We ran HSE06+SOC on mobile electrons in K₂ZnH₄ (potassium tetrahydridozincate) in Pnma and found that its (S²σ/τ)_max at T = 300 K is 14 ×10¹⁰ W/(m K² s), its (S²σ/τ)_max at T = 600 K is 34 ×10¹⁰ W/(m K² s) and its (S²σ/τ)_max at T = 900 K is 52 ×10¹⁰ W/(m K² s).

When mobile electrons in Ba₂SnOF₆ in Cc is calculated with HSE06+SOC, the (S²σ/τ)_max at T = 300 K is 3.4 ×10¹⁰ W/(m K² s), the (S²σ/τ)_max at T = 600 K is 9.1 ×10¹⁰ W/(m K² s) and the (S²σ/τ)_max at T = 900 K is 16 ×10¹⁰ W/(m K² s).

We ran HSE06+SOC on p-type conduction in IrBiAs in P2₁/c and found that its (S²σ/τ)_max at T = 300 K is 12 ×10¹⁰ W/(m K² s), its (S²σ/τ)_max at T = 600 K is 34 ×10¹⁰ W/(m K² s) and its (S²σ/τ)_max at T = 900 K is 56 ×10¹⁰ W/(m K² s).

We ran r2SCAN+SOC on p-type conduction in BaSrCaSeO₆ in F-43m and found that its (S²σ/τ)_max at T = 300 K is 33 ×10¹⁰ W/(m K² s), its (S²σ/τ)_max at T = 600 K is 54 ×10¹⁰ W/(m K² s) and its (S²σ/τ)_max at T = 900 K is 61 ×10¹⁰ W/(m K² s).